First-principles data

At the r2SCAN+U+rVV10 level, CsSrMn₂Br₈ in No. 147 shows a resistivity times mean free path along worst axis of 211 ×10⁻¹⁶ Ω m² and a spin polarisation of current of 100 %. According to DFT-HSE06, palladium substituting for germanium in BGO (Bi₄Ge₃O₁₂) (1 of 6 replaced) has a calculated gap between filled and empty levels of 1.473 eV, a net spin moment of the cell of 2 μB and a largest spin moment on one atom of 0.743 μB. According to DFT-r2SCAN, PdAg2F in P-6m2 has a resistivity times mean free path along worst axis of 80.6 ×10⁻¹⁶ Ω m². At the DFT-PBEsol level, Y2ScNa3O6 in C2/m (on the lattice of Y2ScCu3O6) shows a lowest optical phonon at the zone centre (negative if imaginary) of -198.2 cm⁻¹, a mean electronic relative permittivity of 3.905 and a long-wavelength refractive index (mean over directions) of 1.976. At the HSE06+SOC level, Sr4ZrN4 in P-1 shows a undoped Seebeck coefficient (900 K) of -834 μV/K. According to DFT-r2SCAN, Y₂Ga in No. 62 has a mean Bader basin volume (Y) of 20.5 Å³ and a mean Bader basin volume (Ga) of 39.2 Å³. According to DFT-r2SCAN, NaAg₂GaCl₆ in No. 146 (using the NaAg₂InCl₆ cell parameters) has a lowest optical phonon at the zone centre (negative if imaginary) of 33.01 cm⁻¹. According to r2SCAN+rVV10, BiGa₂Se₄ in No. 126 has a density of 5.85 g/cm³, an energy above competing phases of -29 meV/atom and a cohesive energy of 3.40 eV/atom. According to DFT-r2SCAN, Y₂Ni₂In in No. 65 has a permittivity at 633 nm (ε1) of -4.6 and a permittivity at 633 nm (ε2) of 16. According to optB88-vdW, Ta₂VFe₃ in No. 194 (remark: doubtful: it includes the strain energy of another functional's geometry) has a formation energy of -0.23 eV per atom. At the r2SCAN+rVV10 level, the (010) surface of Te2SeO7 in Pmn21 (ending in O over Se, 2 O and O) shows a surface energy of 0.35 J/m². At the DFT-r2SCAN level, Ag₂Cr₃NbS₈ in No. 10 shows a mean Bader charge (Ag) of 0.53 e, a mean Bader charge (Cr) of 1.40 e, a mean Bader charge (Nb) of 2.08 e and a mean Bader charge (S) of -0.92 e. At the DFT-HSE06 level, SrBi2Ta2O9 in Cmc21 shows a calculated band gap of 3.58 eV. Experiment gives it a band gap of 3.94 eV (photoconductivity). At the DFT-r2SCAN level, La3Ir2Ga4 in C2/m shows a formation energy of -0.77 eV per atom. At the DFT-HSE06 level, a (10-10) film of CsBr (about 13 Å thick, with Tl for the outermost Cs) shows an electron affinity of 1.88 eV. According to HSE06 with r2SCAN's spin-orbit shift, a bilayer with antimonene on top of HfSe₂ has a calculated lower sheet's gap of 1.13 eV and a calculated upper sheet's gap of 1.47 eV. At the r2SCAN+rVV10 level, ScCrTe₄ in No. 74 shows a volume of 28.4 Å³ per atom. According to r2SCAN+rVV10 and r2SCAN, Mg₂Al₂Se₅ in No. 164 has an electron Frohlich coupling of 0.693, an electron polaron binding of 27 meV, an electron polaron mass of 0.24 m_e and a mean longitudinal polar phonon of 38 meV. According to r2SCAN+rVV10, CsPbPuI₆ in No. 149 has a net magnetic moment of 0.56 μB per atom. According to DFT-r2SCAN, Na2AgP in Cmcm has a bulk modulus of 35 GPa. According to r2SCAN+rVV10, Sn₂GeS₄ in No. 14 has an elastic constant (C11) of 38.4 GPa, an elastic constant (C12) of 12.1 GPa, an elastic constant (C13) of 11.9 GPa, an elastic constant (C22) of 32.8 GPa, an elastic constant (C23) of 15.6 GPa and an elastic constant (C33) of 46.2 GPa. According to r2SCAN+rVV10 with HSE06 band edges, tetragonal NbAs(001)/tetragonal Ca₂ZnN₂(001) (remark: this method failed a lab check: a barrier's change between two metals on one substrate) has an electron barrier of 0.76 eV and a hole barrier of 0.84 eV. At the DFT-r2SCAN level, β-Li₃GaF₆ shows a distance to the next valence band of 0.00 eV. At the DFT-r2SCAN level, Ba₆Zn₆HfS₁₄ in No. 140 shows a distance to the next valence band of 0.00 eV. According to LAK, hexagonal La₂O₃ (uniaxially strained by -1% along [11-20]) has a calculated smallest direct gap of 4.439 eV. Experimentally, La2O3 (C-form, Ia-3) has an optical gap of 5.6 eV (film, onset of strong absorption, UV absorption edge). According to DFT-HSE06, Sb on Si's site in beta-MoSi2 in P6222 (remark: further charges may be stable) has a transition level above valence band (+1/0) of 0.54 eV and a transition level below conduction band (+1/0) of 0.00 eV. According to DFT-r2SCAN, La2Ag2Au3 in Cmcm has a nearest neighbours (Au–Au) of 2.69 Å, a nearest neighbours (Ag–Au) of 2.74 Å and a nearest neighbours (La–Au) of 3.13 Å. According to r2SCAN+rVV10, a self-trapped electron in AgCd2InS4 in I-42m (remark: no self-trapped carrier was found) has a trapping energy of 0.00 eV. At the DFT-PBEsol level, BaNi₄InO₇ in No. 216 (↑↑↓↓ spin order) shows a largest spin moment on one atom of 1.260 μB and a density of states within about 0.4 eV of the Fermi level of 0.808 states/eV per atom. According to r2SCAN+rVV10, C₆H₁₆N₆NiS₂ in No. 2 has an elastic constant (C11) of 22.1 GPa, an elastic constant (C12) of 6.3 GPa, an elastic constant (C13) of 14.3 GPa, an elastic constant (C22) of 29.0 GPa, an elastic constant (C23) of 13.9 GPa and an elastic constant (C33) of 37.1 GPa. According to r2SCAN and r2SCAN+rVV10, CuScTe₂ in No. 160 has an electronic permittivity of 12.8, an ionic permittivity of 7.06, a refractive index of 3.58, a birefringence of 0.223, a reflectance below the gap of 0.318 and an electronic polarisability of 19.8 Å³ per formula unit. According to r2SCAN+rVV10, C₁₀H₁₆CaCuO₁₀ in No. 2 has an elastic constant (C44) of 22.3 GPa, an elastic constant (C55) of 7.9 GPa, an elastic constant (C66) of 7.2 GPa, an elastic constant (C14) of 5.4 GPa, an elastic constant (C15) of 3.3 GPa and an elastic constant (C16) of 2.9 GPa.